At the r2SCAN meta-GGA level, Co3Mn2Ni2Pt (space group Pmm2) shows a ΔHf of -0.2 eV/atom.

At the vdW-DF3-opt2 level, B2S3 (space group Cm) shows a ΔHf of -0.4 eV/atom. Measurements on B2S3 (phase not stated) find a formation enthalpy of -240.6 kJ/mol (298 K).

At the r2SCAN+rVV10 level, Nb2Se2IBr (space group Imm2) shows a ΔHf of -1.0 eV/atom.

At the MACE-MPA-0 (machine-learned potential) level, AsS (space group Fm-3m) (remark: doubtful: it includes the strain energy of another functional's geometry) shows a ΔHf of 0.2 eV/atom. When AsS (realgar, P21/c) is measured, the formation enthalpy is -30.9 kJ/mol (298.15 K).

According to r2SCAN meta-GGA, CaGe2Ni2 (space group I4/mmm) has a ΔHf of -0.6 eV/atom.

At the r2SCAN meta-GGA level, SrPtAl2Ge (space group I4mm) shows a ΔHf of -0.9 eV/atom.

According to r2SCAN+rVV10, Sb2WZr6 (space group P-62m) has a ΔHf of -0.5 eV/atom.

At the r2SCAN+rVV10 level, FeS4Y2 (space group P-1) shows a ΔHf of -1.8 eV/atom.

According to r2SCAN meta-GGA, Ca3Ge5Rh6 (space group Pmmn) has a ΔHf of -0.8 eV/atom.

At the r2SCAN meta-GGA level, Au2CuPt (space group R3m) shows a ΔHf of 0.0 eV/atom.

At the r2SCAN+U level, FeGe2MgO6 (space group C2/c) shows a ΔHf of -2.1 eV/atom.

According to DFT (PBEsol), ordered BeCdS0.5Te1.5 (space group P-4m2) has a ΔHf of -0.4 eV/atom.